When KCoNp2S4 in Cmcm is calculated with r²SCAN, the volume of the conventional unit cell is 771.8 Å³, the number of formula units Z is 4 and the volume per atom is 24.12 Å³.

We ran GGA-PBEsol on Rb3NaF4 in No. 221 and found that its cell volume is 163.2 Å³ and its number of formula units Z is 1.

We ran HSE06 on scandium oxyiodide in No. 176 and found that its unit cell volume (Z = 6) is 516.2 Å³ and its volume per atom is 28.68 Å³.

When ZrSi3O8 in No. 115 is calculated with GGA-PBEsol, the volume of the conventional unit cell is 238.7 Å³ and the number of formula units Z is 1.